DFT results

compound & space group & system & functional & remark & result \\
\hline
LaLu2NiAl3Ge2 & Amm2 & - & v2-sregTM & - & density of electronic states g(E) within roughly 0.4 eV on either side of the Fermi level 0.441 states/eV per atom \\
Fe6CoGe & P4/mmm & neutral vacancy on the Fe sublattice (site 1 of 3), 32-atom supercell & PBEsol & - & density of electronic states g(E) within roughly 0.4 eV on either side of the Fermi level 0.871 states/eV per atom; spin polarization around the Fermi energy -29.33 %; total magnetization of the cell 58.27 μB; max. atomic spin moment m_s 2.421 μB \\
Ba4BiSe2 & I41/amd & I incorporated on the Se sublattice, 1/8 substitution & vdW-DF2 & - & density of electronic states g(E) within roughly 0.4 eV on either side of the Fermi level 0.718 states/eV per atom \\
NiAs-type AlP & - & Li incorporated on the Al sublattice, 1/18 substitution & r²SCAN+D4 & - & density of electronic states g(E) within roughly 0.4 eV on either side of the Fermi level 0.274 states/eV per atom \\
TiNi4Cu3 & Fmmm & vanadium incorporated on the Ti sublattice, 1/4 substitution & HSE06 & - & density of electronic states g(E) within roughly 0.4 eV on either side of the Fermi level 0.392 states/eV per atom \\
Ba2AgZn3In4 & C222 & Ga incorporated on the In sublattice (site 2 of 3), 1/12 substitution & PBEsol & - & density of electronic states g(E) within roughly 0.4 eV on either side of the Fermi level 0.528 states/eV per atom \\
W2RhAl5 & P4/mmm & neutral vacancy on the Al sublattice (next to 8 Al and 4 W), 32-atom supercell & HSE06 & - & density of electronic states g(E) within roughly 0.4 eV on either side of the Fermi level 0.516 states/eV per atom \\
Mg3Zr & P4/mmm & neutral vacancy on the Mg sublattice (next to 12 Mg), 48-atom supercell & r²SCAN & - & density of electronic states g(E) within roughly 0.4 eV on either side of the Fermi level 0.628 states/eV per atom \\
Ba3Sc2BiO9 & P-3m1 & Sr incorporated on the Ba sublattice (site 2 of 2), 1/6 substitution & r²SCAN & - & density of electronic states g(E) within roughly 0.4 eV on either side of the Fermi level 0.593 states/eV per atom \\
TiSe2 & Pbcn & -2.4% biaxial strain in the (001) plane & rev-vdW-DF2 & doubtful & density of electronic states g(E) within roughly 0.4 eV on either side of the Fermi level 0.416 states/eV per atom \\
Co5Ga6 & Immm & -1% uniaxial strain along [100] & PBEsol & - & density of electronic states g(E) within roughly 0.4 eV on either side of the Fermi level 0.548 states/eV per atom; E_strained − E_unstrained 0.973 meV per atom; uniaxial stress (tension positive) -2.419 GPa \\
hexagonal ZrO & P-62m & Re substituting for Zr (3-fold site), 1 in 18 & r²SCAN & - & density of electronic states g(E) within roughly 0.4 eV on either side of the Fermi level 0.240 states/eV per atom \\